- orthorhombic Tb3InS6 (Pnnm): r²SCAN (remark: 4f levels left out) energy above hull (E_hull) 0.0 meV per atom, ρ_calc 6.05 g cm⁻³
- orthorhombic Pt2AgB (Cmcm): r²SCAN worst-axis resistivity scaling figure of merit ρ0 × λ 28.1 ×10⁻¹⁶ Ω m²
- CaPt4Ga6 (P-6m2): r²SCAN volume-specific absorption cross-section σ_abs/V of a small sphere in H₂O (400–700 nm) 22 μm²/μm³, volume-specific absorption cross-section σ_abs/V of a small sphere in H₂O (700–1350 nm) 3.3 μm²/μm³
- rhombohedral ScZrPt2Sn2 (R3m): r²SCAN magnitude of the Zr quadrupole coupling constant 3.77 MHz, highest ν_NQR(Zr) 1.13 MHz